DFT results

monoclinic SrAl2O4, conduction-band electrons by HSE06+SOC => peak relaxation-time-normalized power factor at 300 K 2.7 ×10¹⁰ W/(m K² s), peak relaxation-time-normalized power factor at 600 K 7.5 ×10¹⁰ W/(m K² s), peak relaxation-time-normalized power factor at 900 K 14 ×10¹⁰ W/(m K² s)
NaAl4W3Re4O27 in P21, (001) surface by r2SCAN meta-GGA => work function 5.71 eV
ZrPd5Zn in P4/mmm, No. 123 by r2SCAN meta-GGA => CIELAB lightness 80, CIELAB red-green coordinate a* -4, b* coordinate in CIELAB colour space -8, chroma C* 9
Cs2RbBi in P6_3/mmc, No. 194 by HSE06 hybrid DFT => calculated bandgap 0.36 eV